First-principles data

With r2SCAN+D4, we obtain for orthorhombic C$_2$N$_2$S$_2$ in Fdd2 a unit cell volume of 987.4 Å³ and a number of formula units Z of 8.
With PBEsol, we obtain for cubic MoZn$_6$ in Fm$\bar{3}$m a unit cell volume (Z = 4) of 436.5 Å³.
Calculations on 1T-SnSe$_2$ with PBE+D3(BJ) yield a unit cell volume (Z = 1) of 76.77 Å³.
With r2SCAN+rVV10, we obtain for tetragonal Na$_3$PaF$_8$ in I4/mmm a unit cell volume of 311.8 Å³, a number of atoms in the cell of 24 and a volume per atom of 12.99 Å³.
With PBEsol, we obtain for orthorhombic Sr$_4$Ir$_2$Pt$_2$C$_3$N in Fmmm a unit cell volume (Z = 4) of 914.4 Å³ and a volume per atom of 19.05 Å³.
Calculations on YFeF5 in C2/c with r2SCAN+U yield a unit cell volume of 420.8 Å³ and a number of atoms in the cell of 28.
With r2SCAN+rVV10, we obtain for orthorhombic RbMg(NH)(NH$_2$) in Pnma a unit cell volume (28 atoms) of 345.0 Å³.
Calculations on cubic Nb in Fm$\bar{3}$m with GFN1-xTB (tight binding) yield a unit cell volume of 76.57 Å³ and a number of atoms in the cell of 4.